* cotunnite-type CaH2: PET-OMat-S (machine-learned potential) volume of the conventional unit cell (Z = 4) 142.5 Å³
* delta-Cd(IO3)2: r2SCAN+rVV10 cell volume 556.9 Å³, number of atoms in the cell 36
* trigonal LiNbO3: PET-MAD-S 1.6 (machine-learned potential) cell volume (hexagonal axes, Z = 6) 315.8 Å³
* La5YAu4Ga2 (I4mm, tetragonal): HSE06 unit-cell volume 633.8 Å³, number of formula units Z 2